Task: estimate the r2SCAN+rVV10 with HSE06 band edges result for Te on the Cd site in ordered Mg0.125Cd0.875Te [F-43m] (site 4b, x/a = 0.5, y/b = 0.5, z/c = 0.5).
Answer: emission FWHM at 300 K for electron capture in charge state +1 0.32 eV

Q: What does PET-OMat-S (machine-learned potential) give for AuHg2GaS4 [I-42m]?
A: The cell volume per atom is 24 A^3/atom.